Formula	Space group	System	Functional	Remark	Result
Zn2As2O7	C2/c	Zn vacancy, site 8f at 0.18 0.31 0.71, in the growth that favours it most	r²SCAN with HSE06 band edges	-	formation energy with Fermi level in mid gap 3.29 eV
BaMn2PN	Cmcm	-	r²SCAN shifted to the HSE06 gap	-	theoretical onset above band gap 0.09 eV; onset of direct absorption at 10 per μm 1.85 eV; direct absorption at 589 nm 25 per μm; efficiency of an ideal solar cell 0.5 μm thick by direct absorption 29.3 %
TiWAl	I4mm	-	SevenNet-l3i5 (machine-learned potential)	doubtful: it relaxed to a cell whose proportions differ from the given one's by over 8%	formation energy -0.2 eV/atom
hexagonal Pt2Si(21-31) surface	-	-	DFT (r2SCAN)	-	surface energy 1.5 J/m2
ordered Mg0.75Cd0.25O	Pmmm	conduction electrons	r²SCAN + spin-orbit coupling	-	Seebeck coefficient at 300 K (doping 1e+18 per cm³) -346 μV/K; Seebeck coefficient at 300 K (doping 1e+19 per cm³) -162 μV/K; Seebeck coefficient at 300 K (doping 1e+20 per cm³) -45 μV/K
CaNi4Zn8	I4/mmm	-	DFT (r2SCAN)	-	wavelength (dip in reflectance) 560 nm; reflectance (dip in reflectance) 53 %
K2Ni(H2P2O7)2·2H2O(001) surface	P-1	terminated by O over H, O and HO	r²SCAN+U	-	outer atoms move out from slab middle (O) -0.02 Å
CsKC4N6	C2/c	-	r²SCAN + spin-orbit coupling	-	valence spin splitting 0.00 meV; valence spin splitting coefficient α 0.00 eV Å; conduction spin splitting 0.00 meV; conduction spin splitting coefficient α 0.00 eV Å
ScNbB4	P6/mmm	-	DFT (r2SCAN)	-	elastic constant (C11) 616 GPa; elastic constant (C12) 51.9 GPa; elastic constant (C13) 110 GPa; elastic constant (C33) 431 GPa; elastic constant (C44) 247 GPa
Sr2Si5N8	Pnma	-	r²SCAN+U, at the ground state's structure	-	estimated depth of Ce³⁺'s 5d level below the conduction band 1.25 eV
Al2SiS	I-42d	-	DFT (r2SCAN)	-	distance to the next valence band 0.00 eV
TiRu2IrAl2	Cmmm	-	PET-OMAD-S (machine-learned potential)	without LO-TO splitting	highest zone-center phonon frequency 355 cm-1